{"formula": "monoclinic InNa2PuTe4", "sg": "P2/m, No. 10", "xc": "r²SCAN+rVV10", "electronic density of states at the Fermi level N(EF) [per eV per atom]": 0.12}
{"formula": "Zr2Ru5InB2", "sg": "P4/mbm", "xc": "r²SCAN", "electronic density of states at the Fermi level N(EF) [per eV per atom]": 0.63}
{"formula": "monoclinic CdCe2Cu2", "sg": "C2/m, No. 12", "xc": "r²SCAN", "electronic density of states at the Fermi level N(EF) [per eV per atom]": 0.93}
{"formula": "monoclinic Ag3Cl2Po2", "sg": "C2/m, No. 12", "xc": "r²SCAN+rVV10", "electronic density of states at the Fermi level N(EF) [per eV per atom]": 0.44}
{"formula": "orthorhombic C3Ti2V", "sg": "Immm, No. 71", "xc": "r²SCAN", "electronic density of states at the Fermi level N(EF) [per eV per atom]": 0.34}
{"formula": "hexagonal LaSe4Y3", "sg": "P6_3/mmc, No. 194", "xc": "r²SCAN+rVV10", "electronic density of states at the Fermi level N(EF) [per eV per atom]": 0.49}
{"formula": "tetragonal AlAu2SrZn", "sg": "I-4m2, No. 119", "xc": "r²SCAN", "electronic density of states at the Fermi level N(EF) [per eV per atom]": 0.47}
{"formula": "SrGe3", "sg": "I4/mmm", "xc": "r²SCAN", "electronic density of states at the Fermi level N(EF) [per eV per atom]": 0.38}